Simulation summary

With GGA-PBE, we obtain for a neutral native Si interstitial in tetragonal ordered Ge₂.₅Si₀.₅N₄ [I4̄, #82] (28-atom cell) a calculated widest gap near the Fermi level of 1.058 eV and a calculated gap between filled and empty levels of 1.058 eV.